{"compound": "Pb₃SnTe₄ (011̄8)", "space_group": "R3̄m", "method": "r2SCAN+rVV10", "surface energy γ [J m⁻²]": 0.32}
{"compound": "Ga₃Rh₂Ru (101̄0)", "space_group": "P3̄m1", "system": "11.0 Å thin film", "method": "HSEsol", "remark": "doubtful: it includes the strain energy of another functional's geometry", "surface energy γ [J m⁻²]": 2.41}
{"compound": "Nb₉Zr (111)", "space_group": "P4/m", "method": "r2SCAN", "surface energy γ [J m⁻²]": 2.27}
{"compound": "SbSc₂Te (0001)", "space_group": "P6₃/mmc", "system": "top layer half a plane of Te, then Sc", "method": "r2SCAN+rVV10", "surface energy γ [J m⁻²]": 1.14}